First-principles data

ZrHfCa2P4 [P2/m, monoclinic] was studied in r2SCAN, where its volume of the conventional unit cell equals 169.0 Å³ and its number of atoms in the cell equals 8.